Computed values

| Formula | Space group | Case | Method | Remark | Result |
|---|---|---|---|---|---|
| RbNaAu2Se2 | Amm2 | - | r²SCAN+rVV10 | - | me* (DOS) 0.66 m_0; NC (300 K) 1.3e+19 cm^-3; E_CB2 − E_CB1 0.24 eV; hole effective mass mh* 0.95 m_0; mh* (DOS) 0.98 m_0; effective density of states in the valence band at 300 K 2.4e+19 cm^-3 |
| La4AsPTe2 | Pmm2 | -2% biaxial strain in the (001) plane | PET-MAD-S 1.6 (machine-learned potential) | - | cell volume per atom 30.6 Å³ per atom |
| In6Al2Sb5As3 | Cm | - | PET-OMat-S (machine-learned potential) | without LO-TO splitting | top zone-centre optical mode 320 cm-1 |
| LiPd2Ga | P63/mmc | - | phonons alone in r²SCAN, at 300 K | - | electron MFP at 300 K from r²SCAN 13.3 nm |